Computed values

yttrium hafnium nitride (YHf4N6) [#63] by r2SCAN -> daylight through a 10 nm film 86 %, width of hyperbolic range 0.29 eV, mean interband ε2 from 800 to 2500 nm 9.1
MgHfPtZn [P42/mmc], +3.6% biaxial strain in the (001) plane by LDA (VWN) -> calculated band gap 0.0 eV
ordered LiBa0.5Sr0.5P [#164] by PBEsol -> elastic Debye temperature 355.8 K
silver tin antimonide (AgSn2Sb3) [#9], (021) face by r2SCAN+rVV10 -> surface energy 0.5 J/m2
Zr5CuBi3 intermetallic [#193] by r2SCAN -> mean phonon frequency (Zr) 152 cm-1, mean phonon frequency (Cu) 141 cm-1, mean phonon frequency (Bi) 101 cm-1
barium scandium aluminum sulfide (Ba2ScAlS5) [#36] by r2SCAN and r2SCAN+rVV10 -> static dielectric constant 12
Ca3Cu4Sn4 intermetallic [#12] by r2SCAN -> mean Bader charge (Ca) 1.41 e, mean Bader charge (Cu) -0.47 e, mean Bader charge (Sn) -0.59 e
β-Ba2TiO4, V(O) defect, site multiplicity 4, Wyckoff letter e, coordinates 0.33 0.24 0.81 by HSE06 -> transition level above valence band (+2/+1) 3.45 eV, transition level below conduction band (+2/+1) 2.32 eV, transition level above valence band (+1/0) 3.93 eV, transition level below conduction band (+1/0) 1.84 eV, transition level above valence band (0/-1) 5.35 eV, transition level below conduction band (0/-1) 0.42 eV